Computed values

[r2SCAN] NaCoS2 in P-3m1, no. 164: unit cell volume = 64.56 Å³, number of atoms in the cell = 4, volume per atom = 16.14 Å³
[HSE06] TiTaRu4GaGe in P4/mmm, no. 123: cell volume V (Z = 1) = 112.2 Å³
[r2SCAN] CoNi2B2 in C2/m, no. 12: unit cell volume = 166.2 Å³, number of atoms in the cell = 20, volume per atom = 8.310 Å³
[r2SCAN] Lu2SSe2 in Immm, no. 71: unit cell volume = 260.2 Å³, number of atoms in the cell = 10